At the DFT-r2SCAN level, the Cu-Au compound CuAu7 (I4/mmm) shows an incompressibility of 154 GPa.
At the DFT-HSE06 level, V_O in a-Te33.33O66.67 (mean of the individual site values) (remark: this method missed its lab check; a learned potential made the glass) shows a vertical trap level above the valence band edge for q = -1 → 0 of 1.26 eV, a vertical charge transition level below the CBM, charge -1 to 0 of 2.67 eV, a vertical trap level above the valence band edge for q = -1 → -2 of 3.40 eV, a vertical charge transition level below the CBM, charge -1 to -2 of 0.52 eV, a vertical trap level above the valence band edge for q = -2 → -1 of 1.12 eV and a vertical charge transition level below the CBM, charge -2 to -1 of 2.80 eV.
At the DFT-r2SCAN level, MgCd2O3 (Cmc21) shows an elastic stiffness constant C44 of 30.1 GPa, an elastic stiffness constant C55 of 29.2 GPa and an elastic stiffness constant C66 of 24.2 GPa.
At the DFT-r2SCAN level, VMnRuAl (F-43m) shows a Drude plasma energy ħΩ_p of 3.34 eV, a v_F,rms of 3.15 ×10⁵ m/s, a ρ·λ of 15.4 ×10⁻¹⁶ Ω m² and a transport spin polarization of -97 %.
According to DFT-r2SCAN, BiPtO3 (P21/m) has a calculated smallest direct gap of 1.10 eV and a bandgap calculated with spin–orbit coupling (SOC) of 0.95 eV.
According to DFT-r2SCAN, magnesium molybdenum oxide (Mg3MoO6) (R-3) (absolute temperature 300 K) has a cutoff frequency for 50% of the phonon heat transport in 100 nm grains of 83 cm⁻¹ and a cutoff frequency for 90% of the phonon heat transport in 100 nm grains of 305 cm⁻¹.
According to DFT-r2SCAN, the La-Pd-Ag-Au compound LaPdAgAu (R3m) has a Pd quadrupolar coupling constant C_Q (absolute value) of 159 MHz, a max. NQR freq. (Pd) of 47.6 MHz, a principal EFG component V_zz at the Ag site of 10.0 ×10²¹ V/m² and a η_Q(Ag) of 0.00.
At the BLYP level, the Li-Mg-Zn-Bi compound Li2MgZnBi2 (P-4m2) shows a wavenumber of the lowest-lying optical phonon at the Brillouin zone centre (negative if imaginary) of 34.61 cm⁻¹.
According to DFT-PBEsol, AgNi2SbTe4 (I-42m) (remark: without LO-TO splitting) has an ω_max(Γ) of 229 cm⁻¹.
According to r2SCAN+rVV10, La6AuTe2 (P-62m) has an electronic density of states at the Fermi level N(E_F) of 0.84 per eV per atom.
According to r2SCAN+rVV10 shifted to the HSE06 gap, lead sulfide (PbS) (P21/m) has a refractive index in the long-wavelength limit of 3.00, an electronic dielectric constant of 9.03, a n at 589 nm of 3.48, a birefringence in the long-wavelength limit of 0.219, a birefringence Δn at 589 nm of 0.338 and a threshold energy for direct absorption of 1 per micrometer of 1.53 eV. In the lab, PbS (Fm-3m) shows a refractive index of 3.91. In the lab, PbS (NaCl type, Fm-3m) shows an electronic permittivity of 18.5.
According to r2SCAN+rVV10, BaAsSe2F (P-1) has a barium 5p occupation number per atom of 6.0, a centroid of the occupied Ba 5p PDOS (E_VBM = 0) of -11.53 eV, an arsenic 4s occupation number per atom of 1.8, a centroid of the occupied As 4s PDOS (E_VBM = 0) of -10.25 eV, an arsenic 4p occupation number per atom of 2.5 and a centroid of the occupied As 4p PDOS (E_VBM = 0) of -3.12 eV.
According to DFT-PBEsol, SrMg2SnSi (I4mm) has a ΔE_f of -0.40 eV/atom.
At the DFT-r2SCAN level, yttrium hafnium sulfide (Y2HfS5) (C2/m) shows a shear modulus G of 25 GPa and a Young's modulus of elasticity of 62 GPa.
At the DFT-r2SCAN level, the Ca-Zn-Bi compound Ca5Zn2Bi (I4/mcm) shows a total spin mag. moment incl. SO coupling of 1.34 μB per formula unit.
At the r2SCAN+rVV10 level, a hexagonal Mg (0001)/cubic BAs (110) stack (remark: this method failed a lab check: work of separation) shows an ideal work of separation (W_sep) of 1.67 J/m^2.